First-principles data

Q: What does DFT-r2SCAN give for Ca6PdZn2 intermetallic (Immm)?
A: The energy above hull is 83 meV/atom, the cohesive energy is 2.39 eV/atom, the states at Fermi level is 0.80 per eV per atom, the unenhanced Sommerfeld coefficient is 17.01 mJ/(mol K²) and the density is 2.95 g/cm³.